Simulation summary

At the r2SCAN+rVV10 level, Mg$_2$BaAs$_2$ in Pnma, No. 62 shows an energy above hull of 34 meV/atom, a cohesive energy of 3.52 eV/atom and a density of 4.30 g/cm³. At the r2SCAN level, RbCdYBr5Cl in P1 (+1% uniaxial strain along [001]) (remark: without LO-TO splitting) shows a top optical phonon of 248 cm⁻¹. According to optB88-vdW, SiO$_2$ in Ama2, No. 40 has a hole mass (harmonic mean over directions) of 4.243 m_e. At the r2SCAN+rVV10 level, TlAsO$_3$ in R$\bar{3}$, No. 148 shows a nearest neighbours (As–O) of 1.84 Å and a nearest neighbours (Tl–O) of 2.48 Å. At the r2SCAN+rVV10 level, amorphous Ti-Nb-La-O (cation ratio Ti:Nb:La = 50:32:18) (remark: a learned potential made the glass) shows an electronic dielectric constant of 4.82 and a static dielectric constant of 25.5. According to r2SCAN, the (001) facet of GeTe$_2$O$_6$ in P2$_1$/c, No. 14 (a half-occupied layer of O termination above a half-occupied layer of Ge, a half-occupied layer of O and O, from the bulk band edges) has a surface ionization energy of 7.92 eV. At the r2SCAN level, Sr2MgCu4Sn3 in P-4m2 shows an energy of formation of -0.33 eV per atom. At the r2SCAN level, Y3Ru in Pnma shows a shear modulus of 28 GPa and a Young's modulus of 73 GPa. At the r2SCAN level, rhombohedral Cr$_2$S$_3$ shows an isochoric specific heat at 298 K of 0.544 J/(g K). According to r2SCAN, CoFeZrP$_2$ in I$\bar{4}$m2, No. 119 has a mean spins with what they induce (Fe) of 1.22 μB and a mean spins with what they induce (Co) of 0.43 μB. At the r2SCAN+rVV10 level, As$_2$Se$_3$ in P$\bar{3}$m1, No. 164 shows an energy of formation of -0.10 eV per atom. Experiment gives As2Se3 (phase not stated) a formation enthalpy of -102.6 kJ/mol. According to r2SCAN with HSE06 band edges, Mg on Al's site in CaAl4O7 in C2/c (site 8f at 0.12 0.44 0.74) (remark: further charges may be stable) has a zero phonon line (electron capture at charge 0) of 3.95 eV, a relaxation energy (electron capture at charge 0) of 1.64 eV, a mean phonon energy (electron capture at charge 0) of 66 meV, a lower bound on the Huang Rhys factor (electron capture at charge 0) of 25.0, a classical barrier to nonradiative capture (electron capture at charge 0) of 0.82 eV and an emission peak if radiative (electron capture at charge 0) of 2.32 eV. At the rSCAN level, AlMo in Cmmm, No. 65 (in the unit cell of NbAl) shows a density of states within about 0.2 eV of the Fermi level of 0.803 states/eV per atom and a mean Fermi velocity of 5.664 10⁵ m/s. According to HSE06, Al$_2$RaSi$_2$O$_8$ in P$\bar{3}$, No. 147 has a calculated least direct gap of 6.46 eV, a calculated band gap with spin-orbit coupling of 6.43 eV and a calculated least direct gap with spin-orbit coupling of 6.45 eV. According to r2SCAN, LiRhF5 in C2/c has an energy above hull of 18 meV/atom, a cohesive energy of 3.76 eV/atom and a density of 3.89 g/cm³. At the r2SCAN level, Ti$_2$CN in P4/mmm, No. 123 shows a rms displacement along one axis at 0 K (Ti) of 0.037 Å, a rms displacement along one axis at 0 K (C) of 0.049 Å and a rms displacement along one axis at 0 K (N) of 0.049 Å. According to r2SCAN, Ti$_2$Li$_3$KF$_{12}$ in R$\bar{3}$c, No. 167 has a shear modulus of 9 GPa and a Young's modulus of 23 GPa. According to r2SCAN, Y4TiSi2O9F6 in Cmcm has a nearest neighbours (Si–O) of 1.62 Å, a nearest neighbours (Ti–O) of 1.88 Å and a nearest neighbours (Y–F) of 2.19 Å. According to r2SCAN+U, LiMnF4 in I41md has a volume of 11.1 Å³ per atom. According to r2SCAN+rVV10 shifted to the HSE06 gap, N$_8$H$_{20}$P$_4$O$_{12}$ in P$\bar{1}$, No. 2 has a refractive index at long wavelengths of 1.54, an electronic permittivity of 2.39, a refractive index at 589 nm of 1.55, a birefringence at long wavelengths of 0.024, a birefringence at 589 nm of 0.025 and a Abbe number of 81. According to r2SCAN, the $\mathrm{V_{La}}$ (q = 0) defect in orthorhombic TiLa$_2$O$_5$ (Wyckoff position 4c at (0.14, 0.25, 0.56), La-rich limit) has a defect formation energy of 12.69 eV. At the HSE06+SOC level, BeGeAsP in I2$_1$2$_1$2$_1$, No. 24 shows a undoped conductivity over relaxation time (600 K) of 1e-05 ×10¹⁸ per Ω m s and a undoped conductivity over relaxation time (900 K) of 0.0018 ×10¹⁸ per Ω m s. At the r2SCAN level, Ga$_3$NiCa$_4$ in Pmm2, No. 25 shows a unscreened plasma energy of free electrons of 3.38 eV, a least unscreened plasma energy over polarisations of 1.65 eV, a lowest plasmon of 11.87 eV, a plasmonic quality −ε1/ε2 at 633 nm of 0.49, a sunlight absorbed by an opaque piece of 40 % and a daylight through a 10 nm film of 39 %. At the HSE06+D3(BJ) level, TaHfSe$_4$ in P$\bar{3}$m1, No. 164 shows a density of states within about 0.2 eV of the Fermi level of 0.311 states/eV per atom.